Calculated properties

r2SCAN run on Cu3MoAsSe3 (#44) finished: volume of the conventional unit cell (32 atoms) = 696.0 Å³
PBEsol run on ordered MgGa0.5Al0.5InO4 (#8) finished: conventional cell volume (28 atoms) = 315.6 Å³, volume per atom = 11.27 Å³